## Ga2AlN2As (Pm), neutral N vacancy (site 4 of 4), 24-atom cell
r2SCAN meta-GGA results
density of states N(E) averaged over approximately EF ± 0.4 eV: 0.125 states/eV per atom

## YTiAs (P4/nmm, tetragonal)
r2SCAN meta-GGA results
electric field gradient Vzz at As: 2.88 ×10²¹ V/m²
EFG asymmetry parameter η at the As site: 0.00
magnitude of CQ(As): 21.7 MHz
highest NQR transition frequency for As: 10.8 MHz